Simulation summary

With mBEEF, we obtain for InAlPSb (P-4m2) a cell volume (8 atoms) of 217.5 Å³. With DFT-PBE, we obtain for orthorhombic TaNb (Cmmm) a cell volume of 72.96 Å³ and a number of formula units Z of 2. Calculations on tetragonal NbZrPb2O6 (P4/m) with DFT-PBE yield a cell volume of 142.2 Å³, a number of atoms in the cell of 10 and a volume per atom of 14.22 Å³. With SevenNet-l3i5 (machine-learned potential), we obtain for rhombohedral Mo2Ti3Si2C7 (R3m) a cell volume (hexagonal axes, Z = 3) of 519.6 Å³. With DFT-PBE, we obtain for monoclinic Ga3In2AlAs6 (Cm) a cell volume (Z = 2) of 620.5 Å³. Calculations on Y2O3 (R-3c) with HSEsol yield a cell volume (hexagonal axes) of 424.4 Å³ and a number of atoms in the cell of 30. With AM05, we obtain for rhombohedral SrBaO2 (R-3m) a cell volume (hexagonal axes) of 319.4 Å³ and a number of formula units Z of 3. Calculations on CoIr4Zn (P4/mmm) with rVV10 yield a cell volume (6 atoms) of 85.25 Å³.